Simulation summary

formula	space group	functional	result
Al2Mg2NaSbTe4	C2	r²SCAN+rVV10	unit cell volume (20 atoms) 653.0 Å³
InAu3Sb	P3m1	r2SCAN	volume of the unit cell (5 atoms) 112.2 Å³
Ru6HfTa	P4/mmm	PBEsol	cell volume (8 atoms) 116.7 Å³
Rb2MgHg2Se4	C2/m	r²SCAN+rVV10	unit cell volume 513.4 Å³; number of formula units Z 2; volume per atom 28.52 Å³
NeArAs4O6	P6/mmm	vdW-DF3-opt2	unit-cell volume 235.4 Å³; number of formula units Z 1
Ni3CoSi8	Cmmm	PET-MAD-S 1.6 (machine-learned potential)	unit-cell volume 305.6 Å³; number of atoms in the cell 24
Al2RhSc	Pnma	r2SCAN	unit cell volume (Z = 8) 544.3 Å³
CrGaS3	Cmc21	vdW-DF2	unit-cell volume (20 atoms) 424.6 Å³